1. Li3Mg5GeBi3 (space group R3m): r²SCAN+rVV10 in-plane (ab) hole effective mass 0.33 m₀, hole effective mass along the c axis 0.77 m₀
2. Ba2CdBi2 (space group Cmc21): r²SCAN+rVV10 B_0 30 GPa
3. Al3InPAsSb2 (space group Amm2): PBEsol+D3(BJ)-ATM electron effective mass m* 0.16 m₀
4. AgScSnSe4 (space group Imma), at 300 K: r²SCAN+rVV10 Λ_median of heat-carrying phonons 55 nm, median phonon group velocity (heat-carrying modes) 1.9 km s⁻¹, median relaxation time of heat-carrying phonons 22 ps
5. AlN, S_N–Ga_Al complex: r²SCAN ε(1+/0) − E_v 4.53 eV, ε(0/1-) − E_v 4.72 eV
6. Sr2Bi2S5 (space group P-3m1): r²SCAN+rVV10 E_hull 57 meV/atom, atomisation energy per atom 4.02 eV per atom, ρ_calc 5.22 g/cc, DFT+SOC formation energy -1.243 eV per atom
7. fcc copper(110) on top of cubic hafnium oxide (110): r²SCAN+rVV10 (remark: this method failed a lab check: work of separation) work of separation W_sep 1.90 J m⁻²
8. LaIr2In5 (space group Immm): r²SCAN interband ε_2 averaged over 800–2500 nm 34